1. Pt₇Au intermetallic (#225): TM unit cell volume (Z = 4) 489.0 Å³
2. Sc₆RuPd₂ intermetallic (#189): DFT-PBE unit cell volume 184.7 Å³, number of formula units Z 1
3. bismoclite (BiOCl): MACE-MPA-0 (machine-learned potential) (remark: doubtful: it relaxed to a cell whose proportions differ from the given one's by over 8%) cell volume V (Z = 2) 121.9 Å³
4. Al1 P1 S4 (#16): r2SCAN+rVV10 unit cell volume (Z = 2) 302.6 Å³, volume per atom 25.22 Å³
5. La₃Y₅ScGa₆ intermetallic (#22): DFT-PBEsol unit cell volume 1550 Å³, number of formula units Z 4
6. wurtzite-derived BeSiN₂: DFT (r2SCAN) unit cell volume (16 atoms) 133.3 Å³, volume per atom 8.330 Å³
7. As1 Li1 O6 Te1 (#146): DFT (r2SCAN) unit cell volume (hexagonal axes) 267.6 Å³, number of formula units Z 3
8. Cu2RuO5 (C2/c): DFT (r2SCAN) unit cell volume (32 atoms) 343.4 Å³
9. Ge1 Mg1 Te3 Zn1 (#156): r2SCAN+rVV10 unit cell volume (Z = 1) 179.2 Å³
10. SrGa₂ intermetallic (#191): PET-OMAD-S (machine-learned potential) cell volume V (Z = 1) 75.06 Å³
11. CaCdCr₂O₆ (calcium cadmium chromium oxide) (#26): PBE+U unit cell volume (20 atoms) 218.6 Å³
12. MnTiF₆ (manganese titanium fluoride) (#225): hybrid DFT (HSE06) cell volume (Z = 4) 503.1 Å³, volume per atom 15.72 Å³
13. O12 Se1 Te3 (#2): DFT-PBE conventional cell volume 190.6 Å³, number of atoms in the cell 16
14. BaSiF6 (R-3m): r2SCAN+rVV10 cell volume (hexagonal axes, Z = 3) 307.2 Å³
15. K4Ac7Cl25 (P21/m): DFT (r2SCAN) volume of the unit cell 2068 Å³, number of formula units Z 2
16. Mo1 Pb2 S4 Se2 (#164): r2SCAN+rVV10 volume of the unit cell 213.4 Å³, number of formula units Z 1, volume per atom 23.71 Å³